DFT results

When InZnPTe (R3m) is calculated with r2SCAN+rVV10, the conventional cell volume (hexagonal axes) is 320.9 Å³ and the number of formula units Z is 3.